r2SCAN predicts that Zn8TeSe2S5 in P-4, no. 81 has a total spin moment per formula unit of 0.00 μB.
r2SCAN predicts that TiWB2 in Amm2, no. 38 has a total spin moment of 0.00 μB per formula unit.